formula  space group  system  functional  remark  result  observed
ScHS  P-6m2  -  DFT (r2SCAN)  -  calculated E_g^dir 1.23 eV  -
monoclinic Sr3Pd2Si4  C2/m  -  DFT (r2SCAN)  -  hyperbolic spectral bandwidth Δ(ħω) 0.81 eV; ⟨ε_2^inter⟩ (800–2500 nm) 17  -
tetragonal Ni2Cu7Zn3  I4/mmm  -  DFT (r2SCAN)  -  unscreened intraband plasma energy 6.82 eV; minimum principal-axis bare plasma energy ħω_p,min 6.37 eV; first (lowest) plasmon energy 10.77 eV; −ε_1/ε_2 at 633 nm 0.94; solar absorptance at zero transmittance 25 %; daylight transmittance of a 10 nm film 31 %  -
orthorhombic Sc2Mg3Ag  Pmm2  -  DFT (r2SCAN)  -  bulk modulus 52.5 GPa  -
cubic Ba2ScAsO6  Fm-3m  -  DFT (r2SCAN)  -  averaged Ba self-IFC 150 N/m; averaged Sc self-IFC 205 N/m; averaged As self-IFC 446 N/m; averaged O self-IFC 175 N/m  -
OsP2(001) [Pnnm]/LaAlO3(110) [Pm-3m] stack  -  -  r²SCAN+rVV10 with HSE06 band edges  -  valence band offset (OsP2 relative to LaAlO3) 3.21 eV; conduction band offset (OsP2 relative to LaAlO3) -0.29 eV  -
tetragonal CuPSe3  P4_2/mnm  -  DFT (r2SCAN)  -  m_e* (∥ ab) 1.7 m_0; c-axis electron effective mass 7.1 m_0  -
tetragonal Zr3Ru4Ga  P4/mmm  -  DFT (r2SCAN)  -  Fermi-level DOS projected onto Zr 4d orbitals (per eV per Zr atom) 0.15; Fermi-level DOS projected onto Ru 4d orbitals (per eV per Ru atom) 0.21; Fermi-level DOS projected onto Ga 4s orbitals (per eV per Ga atom) 0.008; Fermi-level DOS projected onto Ga 4p orbitals (per eV per Ga atom) 0.14  -
Cd(H2PO4)2·2H2O  P21/c  -  r²SCAN+rVV10  -  phonon contribution to the Helmholtz free energy (T = 50 K) 171 meV atom⁻¹; phonon contribution to the Helmholtz free energy (T = 100 K) 170 meV atom⁻¹; phonon contribution to the Helmholtz free energy (T = 200 K) 163 meV atom⁻¹; phonon contribution to the Helmholtz free energy (T = 298 K) 151 meV atom⁻¹; phonon contribution to the Helmholtz free energy (T = 600 K) 92 meV atom⁻¹; phonon contribution to the Helmholtz free energy (T = 1000 K) -29 meV atom⁻¹  -
orthorhombic Ba6Zn5In  Cmmm  -  DFT (r2SCAN)  -  mean atomic volume 34.8 A^3/atom  -
tetragonal SrAgSi  I-4m2  neutral strontium vacancy defect (VSr) (next to 8 Ag and 4 Si), 30-atom cell  DFT (r2SCAN)  -  DOS within ~0.4 eV of E_F 0.499 states/eV per atom  -
monoclinic NaPuCl5  C2/c  -  r²SCAN+rVV10  -  magnetization M 0.57 μB/atom  -
CdSe  P42/mnm  -  hybrid DFT (HSE06)  -  electronic contribution to the dielectric constant 5.69; refractive index 2.39; optical anisotropy Δn 0.039; reflectivity below the band gap 0.167; electronic polarizability α_e 8.68 Å³ per formula unit  CdSe (P63mc): size of the birefringence 0.019 (single crystal, positive uniaxial); CdSe (hexagonal, 6mm, P63mc): refractive index 2.54 (at 1150 nm, uniaxial); CdSe (wurtzite, P63mc): electronic permittivity 5.98 (averaged)
tetragonal RhIn3  P4_2/mnm  at 300 K  DFT (r2SCAN)  -  phonon frequency below which 50% of the heat is carried 40 1/cm; phonon frequency below which 90% of the heat is carried 155 1/cm  -
GaP(001)–NbB interface  -  -  r²SCAN with HSE06 band edges  this method failed its lab check  electron injection barrier 1.25 eV; hole injection barrier 0.98 eV  -
tetragonal ordered LuW0.5Mo0.5  P4mm  -  DFT (r2SCAN)  -  DOS within ~0.2 eV of E_F 0.722 states/eV per atom; average band velocity magnitude at E_F 3.929 10⁵ m/s; orientationally averaged unscreened plasma frequency 4.281 eV; ω_p (basal plane) 4.606 eV; Drude ħω_p (c-axis component) 3.542 eV; direction-averaged ρλ 12.49 10⁻¹⁶ Ω m²  -
rhombohedral Cd4Hg3S6Se  R3m  at 1 GPa  HISS+SOC  -  calculated min. direct gap 0.942 eV  -
tetragonal K2UO4  I4/mmm  holes  r²SCAN with spin–orbit coupling  -  maximum S²σ/τ at room temperature 8.5 ×10¹⁰ W/(m K² s); maximum S²σ/τ at 600 K 23 ×10¹⁰ W/(m K² s); maximum S²σ/τ at 900 K 37 ×10¹⁰ W/(m K² s)  -
orthorhombic Ca2ScInO5  Cmc2_1  -  DFT (r2SCAN)  has imaginary modes  min. phonon freq. (imag. as negative) -63 1/cm; upper limit of the phonon spectrum 728 1/cm; zone-center wavenumber ν_LO of the highest longitudinal mode 728 1/cm  -
tetragonal Zn8Sb  I4/mmm  -  DFT (r2SCAN)  elastically unstable  ρ 7.37 g/cm³  -
orthorhombic Sr3Au8  Immm  -  DFT (r2SCAN)  -  rigidity modulus 15.3 GPa; E-modulus 42.5 GPa; ν 0.39; ρ 11.4 g/cm³; bulk modulus 55.3 GPa; universal anisotropy factor A_U 0.92  -
trigonal MgAgCl3  P-31m  -  DFT (LDA)  doubtful: it includes the strain energy of another functional's geometry  enthalpy of formation -1.43 eV/atom  -
MgHgCd2S4  I-42m  S vacancy, in the growth that favours it most  r²SCAN+rVV10 with HSE06 band edges  -  formation energy (charge +2, Fermi level at VBM) -0.07 eV; formation energy (charge +1, Fermi level at VBM) 1.49 eV; formation energy (charge 0, Fermi level at VBM) 1.93 eV; formation energy (charge -1, Fermi level at VBM) 4.45 eV; formation energy (charge -2, Fermi level at VBM) 6.87 eV  -
CdZnTe2  Cm  holes  r²SCAN with spin–orbit coupling  -  900 K Seebeck coefficient when doped to 1e+18 carriers per cubic centimeter 619 μV K⁻¹; 900 K Seebeck coefficient when doped to 1e+19 carriers per cubic centimeter 423 μV K⁻¹; 900 K Seebeck coefficient when doped to 1e+20 carriers per cubic centimeter 236 μV K⁻¹; 900 K Seebeck coefficient when doped to 1e+21 carriers per cubic centimeter 84 μV K⁻¹  -
tetragonal CuNiBi2In8  I4/mmm  -  hybrid DFT (HSE06)  -  DOS within ~0.4 eV of E_F 0.380 states/eV per atom; highest zone-center phonon frequency of the computed cell 166.1 1/cm; energy relative to the composition-weighted average of NiBiIn4 and CuBiIn4 in their P4/mmm forms 0.030 meV atom⁻¹  -
tetragonal ScIrCuSi2  I-4m2  -  DFT (r2SCAN)  -  principal EFG component V_zz at the Sc site -0.06 ×10²¹ V/m²; asymmetry parameter η of the Sc EFG tensor 0.00; abs(C_Q) for Sc 0.337 MHz; highest-frequency Sc NQR line 0.072 MHz; principal EFG component V_zz at the Cu site 3.36 ×10²¹ V/m²; asymmetry parameter η of the Cu EFG tensor 0.00  -
monoclinic U2Np3NbN6  C2/m  -  DFT (r2SCAN)  -  DOS at E_F with SOC 0.76 per eV per atom  -
zircon LuVO4  -  hydrogen interstitial (H_i)  r²SCAN with HSE06 band edges  -  emission linewidth at room temperature for hole capture by the 0 charge state 0.72 eV  -
monoclinic NaCa2ScTe4  P2/m  -  r²SCAN+rVV10  -  distance to the convex hull 63 meV atom⁻¹; E_coh 4.08 eV/atom; ρ 4.59 g/cm³; formation energy with SOC -1.597 eV/atom  -
orthorhombic Ag2SnTeS2  Imm2  -  r²SCAN+rVV10 and r²SCAN  -  second-order elastic constant C44 18.0 GPa; second-order elastic constant C55 12.7 GPa; second-order elastic constant C66 4.7 GPa  -
hexagonal KSnAs  P6_3mc  -2% biaxial strain in the (10-10) plane  DFT (LDA)  -  calculated min. direct gap 0.475 eV  -
YbNiAl2  Cmcm  -  DFT (r2SCAN)  -  unscreened intraband plasma energy 3.24 eV; minimum principal-axis bare plasma energy ħω_p,min 2.92 eV; first (lowest) plasmon energy 15.29 eV; −ε_1/ε_2 at 633 nm 0.12; solar absorptance at zero transmittance 41 %; daylight transmittance of a 10 nm film 28 %  -